Simulation summary

Within DFT-r2SCAN, U5N4S (P63/mmc) is found to have a conventional cell volume of 319.2 Å³ and a number of atoms in the cell of 20.

Ca5MnP4 (Cm) was studied in DFT-r2SCAN, where its unit cell volume (20 atoms) equals 484.4 Å³ and its volume per atom equals 24.22 Å³.

CdSSe4 (Pmn21) was studied in MACE-MPA-0+D3(BJ) (machine-learned potential), where its unit cell volume equals 375.7 Å³, its number of formula units Z equals 2 and its volume per atom equals 31.30 Å³.

Within DFT-r2SCAN, BaAg3Pb (I4mm) is found to have a volume of the unit cell (10 atoms) of 270.9 Å³.

Within ADP (force field), TaCu5 (P-62m) (remark: doubtful: it relaxed to a cell whose proportions differ from the given one's by over 8%) is found to have a unit cell volume of 83.13 Å³ and a number of formula units Z of 1.

Within DFT (LDA), SnSSe (P63mc) is found to have a cell volume of 138.1 Å³, a number of formula units Z of 2 and a volume per atom of 23.01 Å³.

Within non-SCC DFTB (tight binding), Si2C3 (R3m) (remark: doubtful: it relaxed to a cell whose proportions differ from the given one's by over 8%) is found to have a unit-cell volume (hexagonal axes) of 321.6 Å³ and a number of formula units Z of 6.

Within DFT-PBE, YScN2 (P4/mmm) is found to have a conventional cell volume (4 atoms) of 52.96 Å³ and a volume per atom of 13.24 Å³.

Within r2SCAN+D4, H2TeO4 (P21/c) is found to have a unit cell volume (14 atoms) of 130.6 Å³.

Y2Ga2Se (R-3m) was studied in r2SCAN+SOC, where its unit cell volume (hexagonal axes, Z = 3) equals 334.6 Å³.

Within rev-vdW-DF2, Mo4ReS6Te4 (R3m) is found to have a unit cell volume (hexagonal axes) of 921.5 Å³, a number of formula units Z of 3 and a volume per atom of 20.48 Å³.

Mn2TaO5 (Cmcm) was studied in r2SCAN+U, where its unit cell volume equals 407.7 Å³ and its number of formula units Z equals 4.